Computed values

When cubic IrBaNaH₆ (No. 216) is calculated with r²SCAN, the vibrational Helmholtz free energy at 50 K is 144 meV per atom, the vibrational Helmholtz free energy at 100 K is 141 meV per atom, the vibrational Helmholtz free energy at 200 K is 130 meV per atom, the vibrational Helmholtz free energy at 298 K is 115 meV per atom, the vibrational Helmholtz free energy at 600 K is 43 meV per atom and the vibrational Helmholtz free energy at 1000 K is -96 meV per atom.
When tetragonal ordered Ge₀.₅Si₀.₅S₂ (No. 82) is calculated with r²SCAN, the vibrational Helmholtz free energy at 50 K is 50 meV per atom, the vibrational Helmholtz free energy at 100 K is 47 meV per atom, the vibrational Helmholtz free energy at 200 K is 34 meV per atom, the vibrational Helmholtz free energy at 298 K is 11 meV per atom, the vibrational Helmholtz free energy at 600 K is -97 meV per atom and the vibrational Helmholtz free energy at 1000 K is -297 meV per atom.
When Mn₂Ca₃Ge₃O₁₂ garnet (No. 88) is calculated with r²SCAN+U, the vibrational Helmholtz free energy at 50 K is 70 meV per atom, the vibrational Helmholtz free energy at 100 K is 69 meV per atom, the vibrational Helmholtz free energy at 200 K is 61 meV per atom, the vibrational Helmholtz free energy at 298 K is 47 meV per atom, the vibrational Helmholtz free energy at 600 K is -34 meV per atom and the vibrational Helmholtz free energy at 1000 K is -195 meV per atom.
When trigonal Sn₂MnLa₆S₁₄ (No. 143) is calculated with r²SCAN, the vibrational Helmholtz free energy at 50 K is 33 meV per atom, the vibrational Helmholtz free energy at 100 K is 29 meV per atom, the vibrational Helmholtz free energy at 200 K is 10 meV per atom, the vibrational Helmholtz free energy at 298 K is -19 meV per atom, the vibrational Helmholtz free energy at 600 K is -152 meV per atom and the vibrational Helmholtz free energy at 1000 K is -386 meV per atom.
When Ca2ZnBiN (P4/mmm) is calculated with r²SCAN, the vibrational Helmholtz free energy at 50 K is 33 meV per atom, the vibrational Helmholtz free energy at 100 K is 29 meV per atom, the vibrational Helmholtz free energy at 200 K is 10 meV per atom, the vibrational Helmholtz free energy at 298 K is -20 meV per atom, the vibrational Helmholtz free energy at 600 K is -155 meV per atom and the vibrational Helmholtz free energy at 1000 K is -392 meV per atom.
When Ca3SnTe4 (P4/mmm) is calculated with r²SCAN+rVV10, the vibrational Helmholtz free energy at 50 K is 20 meV per atom, the vibrational Helmholtz free energy at 100 K is 13 meV per atom, the vibrational Helmholtz free energy at 200 K is -14 meV per atom, the vibrational Helmholtz free energy at 298 K is -53 meV per atom, the vibrational Helmholtz free energy at 600 K is -218 meV per atom and the vibrational Helmholtz free energy at 1000 K is -496 meV per atom.
When monoclinic C₄H₁₂O₃P₂ (No. 15) is calculated with r²SCAN+rVV10, the vibrational Helmholtz free energy at 50 K is 216 meV per atom, the vibrational Helmholtz free energy at 100 K is 215 meV per atom, the vibrational Helmholtz free energy at 200 K is 209 meV per atom, the vibrational Helmholtz free energy at 298 K is 199 meV per atom, the vibrational Helmholtz free energy at 600 K is 149 meV per atom and the vibrational Helmholtz free energy at 1000 K is 45 meV per atom.
We ran r²SCAN+U on trigonal RuPtCoO₆ (No. 163) and found that its vibrational Helmholtz free energy at 50 K is 69 meV per atom, its vibrational Helmholtz free energy at 100 K is 68 meV per atom, its vibrational Helmholtz free energy at 200 K is 60 meV per atom, its vibrational Helmholtz free energy at 298 K is 45 meV per atom, its vibrational Helmholtz free energy at 600 K is -36 meV per atom and its vibrational Helmholtz free energy at 1000 K is -199 meV per atom.
We ran r²SCAN on monoclinic Al₂SrGeO₆ (No. 15) and found that its vibrational Helmholtz free energy at 50 K is 79 meV per atom, its vibrational Helmholtz free energy at 100 K is 77 meV per atom, its vibrational Helmholtz free energy at 200 K is 68 meV per atom, its vibrational Helmholtz free energy at 298 K is 53 meV per atom, its vibrational Helmholtz free energy at 600 K is -28 meV per atom and its vibrational Helmholtz free energy at 1000 K is -189 meV per atom.
When monoclinic Sn₃Mg₂O₈ (No. 12) is calculated with r²SCAN, the vibrational Helmholtz free energy at 50 K is 70 meV per atom, the vibrational Helmholtz free energy at 100 K is 69 meV per atom, the vibrational Helmholtz free energy at 200 K is 61 meV per atom, the vibrational Helmholtz free energy at 298 K is 47 meV per atom, the vibrational Helmholtz free energy at 600 K is -32 meV per atom and the vibrational Helmholtz free energy at 1000 K is -192 meV per atom.
When AgBS2 (P21) is calculated with r²SCAN, the vibrational Helmholtz free energy at 50 K is 55 meV per atom, the vibrational Helmholtz free energy at 100 K is 51 meV per atom, the vibrational Helmholtz free energy at 200 K is 32 meV per atom, the vibrational Helmholtz free energy at 298 K is 5 meV per atom, the vibrational Helmholtz free energy at 600 K is -115 meV per atom and the vibrational Helmholtz free energy at 1000 K is -330 meV per atom.
When rhombohedral NiCuF₆ (No. 148) is calculated with r²SCAN+U, the vibrational Helmholtz free energy at 50 K is 57 meV per atom, the vibrational Helmholtz free energy at 100 K is 56 meV per atom, the vibrational Helmholtz free energy at 200 K is 46 meV per atom, the vibrational Helmholtz free energy at 298 K is 29 meV per atom, the vibrational Helmholtz free energy at 600 K is -63 meV per atom and the vibrational Helmholtz free energy at 1000 K is -241 meV per atom.
We ran r²SCAN+U on CrF3 (R-3c) and found that its vibrational Helmholtz free energy at 50 K is 63 meV per atom, its vibrational Helmholtz free energy at 100 K is 61 meV per atom, its vibrational Helmholtz free energy at 200 K is 53 meV per atom, its vibrational Helmholtz free energy at 298 K is 37 meV per atom, its vibrational Helmholtz free energy at 600 K is -49 meV per atom and its vibrational Helmholtz free energy at 1000 K is -219 meV per atom.
When triclinic Li₂C₂O₂N₈·4H₂O (No. 2) is calculated with r²SCAN+rVV10, the vibrational Helmholtz free energy at 50 K is 176 meV per atom, the vibrational Helmholtz free energy at 100 K is 175 meV per atom, the vibrational Helmholtz free energy at 200 K is 169 meV per atom, the vibrational Helmholtz free energy at 298 K is 159 meV per atom, the vibrational Helmholtz free energy at 600 K is 103 meV per atom and the vibrational Helmholtz free energy at 1000 K is -12 meV per atom.
We ran r²SCAN on rhombohedral Ni₃Se₂ (No. 155) and found that its vibrational Helmholtz free energy at 50 K is 34 meV per atom, its vibrational Helmholtz free energy at 100 K is 32 meV per atom, its vibrational Helmholtz free energy at 200 K is 16 meV per atom, its vibrational Helmholtz free energy at 298 K is -10 meV per atom, its vibrational Helmholtz free energy at 600 K is -134 meV per atom and its vibrational Helmholtz free energy at 1000 K is -356 meV per atom.
When monoclinic Bi₂Ni (No. 12) is calculated with r²SCAN+rVV10, the vibrational Helmholtz free energy at 50 K is 17 meV per atom, the vibrational Helmholtz free energy at 100 K is 8 meV per atom, the vibrational Helmholtz free energy at 200 K is -23 meV per atom, the vibrational Helmholtz free energy at 298 K is -66 meV per atom, the vibrational Helmholtz free energy at 600 K is -243 meV per atom and the vibrational Helmholtz free energy at 1000 K is -538 meV per atom.